Simulation summary

When PbHg3CdZn4Sn3O16 (space group P1) is calculated with HSE, the calculated min. direct gap is 1.65 eV and the calculated band gap in the presence of spin-orbit coupling is 1.64 eV.
When Ca₂PbMgBr₈ (space group P2/m) is calculated with HSE, the calculated min. direct gap is 4.67 eV, the calculated band gap in the presence of spin-orbit coupling is 3.61 eV and the calculated SOC-corrected minimum direct gap is 3.82 eV.